First-principles data

Ag2GaBS4 in I-4 by GW (G₀W₀@r2SCAN) -> calculated bandgap energy 2.89 eV
monoclinic KCr(C$_{2}$O$_{4}$)$_{2}$·2H$_{2}$O in C2/m, monoclinic by HSE06 -> calculated bandgap energy 4.99 eV